First-principles data

compound	space group	case	functional	remark	calculated band gap E_g [eV]
Li₅Pd₃	Cmmm, #65	-	r²SCAN	-	0.00
MgCd₂HgTe₄	P-42m, #111	at 4 gigapascals	SG4	-	0.89
Sr₂MnO₃F(100) slab	P4/nmm, #129	5.7-Å-thick slab	HSE06	not the ground state; doubtful	1.00
Ca₃S₅O	Imm2, #44	-	r²SCAN	-	1.20